DFT results

At the DFT (LDA) level, HfPt2SSe5 (P3m1) shows a unit cell volume (Z = 1) of 183.3 Å³.
At the DFT-PBEsol level, GeBiGaS4 (I-4m2) shows a unit cell volume of 305.7 Å³, a number of formula units Z of 2 and a volume per atom of 21.84 Å³.
According to DFT (LDA), hafnium zirconium titanium selenide (HfZrTiSe6) (P312) has a unit cell volume of 198.2 Å³ and a number of atoms in the cell of 9.
According to DFT-PBEsol, VNi7 (P-6m2) has a unit cell volume (8 atoms) of 84.41 Å³ and a volume per atom of 10.55 Å³.
According to DFT-r2SCAN, NaLiB4O7 (Fdd2) has a unit cell volume of 1914 Å³ and a number of formula units Z of 16.
According to DFT-HSE06, ThTlTe2Br (P21/m) has a unit cell volume (10 atoms) of 408.2 Å³ and a volume per atom of 40.82 Å³.
At the DFT-r2SCAN level, the Mg-Ag compound MgAg5 (Cmmm) shows a unit cell volume (Z = 2) of 208.6 Å³.
At the r2SCAN+rVV10 level, Tl4Y7UCl28 (P1) shows a unit cell volume (Z = 1) of 1082 Å³.